With r2SCAN+rVV10, we obtain for Fm-3m Mg2Si(110) on R-3m KPrO2(10-14) a work of separation W$_{sep}$ of 0.844 J/m², a shortest interatomic distance across the interface of 1.96 Å and an interfacial dipole of 2.61 eV.

With r2SCAN+rVV10, we obtain for a film of orthorhombic RuP$_2$ (010) on rhombohedral AlF$_3$ (10-11) a work of separation W$_{sep}$ of 0.847 J/m², a shortest interatomic distance across the interface of 2.21 Å and an interfacial dipole of -2.15 eV.

With r2SCAN+rVV10, we obtain for a film of monoclinic Ta$_2$O$_5$ (110) on cubic BaO (100) a work of separation W$_{sep}$ of 1.61 J/m², a shortest interatomic distance across the interface of 1.92 Å and an interfacial dipole of 2.54 eV.

Calculations on a film of hexagonal Sc$_5$Si$_3$ (10-10) on tetragonal SnO$_2$ (100) with r2SCAN+rVV10 (remark: this method failed a lab check: work of separation) yield a work of separation W$_{sep}$ of 4.85 J/m².

Calculations on Pm-3m YAg(111) on Pmmn CuTe(001) with r2SCAN+rVV10 yield a work of separation W$_{sep}$ of 2.36 J/m², a shortest interatomic distance across the interface of 2.93 Å and a contact potential difference Φ(YAg) − Φ(CuTe) of -2.02 eV.

Calculations on a film of orthorhombic ZnSiN$_2$ (010) on c-BN (110), fit 2 with r2SCAN+rVV10 yield a work of separation W$_{sep}$ of 0.996 J/m², a shortest interatomic distance across the interface of 1.49 Å and an interfacial dipole of -0.222 eV.

With r2SCAN+rVV10, we obtain for a film of hexagonal MnTe (10-10) on tetragonal AgAlSe$_2$ (110) a work of separation W$_{sep}$ of 0.36 J/m², a shortest interatomic distance across the interface of 2.50 Å and an interfacial dipole of -0.34 eV.

With r2SCAN+rVV10, we obtain for the Ir (111)/Mg-ended KMgF$_3$ (001) interface (remark: this method failed a lab check: a work of adhesion's change between two substrates) a work of separation W$_{sep}$ of 0.56 J/m², a work of adhesion W$_{ad}$ (at most 2γ_metal) of 0.56 J/m² and a contact angle of 144 deg.